DFT results

r²SCAN+rVV10 with HSE06 band edges gives Mg on Ho's site in CsHoZnTe3 in Cmcm (in the growth that favours it most) (remark: further charges may be stable) a defect formation energy at the valence band maximum (q = +1) of 0.94 eV, a defect formation energy at the valence band maximum (q = 0) of 0.62 eV and a defect formation energy at the valence band maximum (q = -1) of 0.90 eV.

r²SCAN with HSE06 band edges predicts that Co on Zn's site in ZnSiAsP in I212121 (in the growth that favours it most) (remark: further charges may be stable) has a defect formation energy at the valence band maximum (q = +3) of 1.57 eV, a defect formation energy at the valence band maximum (q = +2) of 1.56 eV, a defect formation energy at the valence band maximum (q = +1) of 1.04 eV, a defect formation energy at the valence band maximum (q = 0) of 0.97 eV, a defect formation energy at the valence band maximum (q = -1) of 2.18 eV and a defect formation energy at the valence band maximum (q = -2) of 4.50 eV.

r²SCAN+rVV10 with HSE06 band edges gives S vacancy in BiIn3S4 in Cc (site 4a at 0.37 0.22 0.07, in the growth that favours it most) (remark: further charges may be stable) a defect formation energy at the valence band maximum (q = +2) of -1.29 eV and a defect formation energy at the valence band maximum (q = 0) of 0.50 eV.

r²SCAN+rVV10 with HSE06 band edges gives S-site N (N_{S}) in thallium copper tantalum sulfide (Tl3Cu3Ta2S8) in C2, #5 (Wyckoff 4c, x = 0.17, y = 1.0, z = 0.93, in the chemical potential limit that most favors the defect) (remark: further charges may be stable) a defect formation energy at the valence band maximum (q = +1) of 3.46 eV, a defect formation energy at the valence band maximum (q = 0) of 2.77 eV and a defect formation energy at the valence band maximum (q = -1) of 3.20 eV.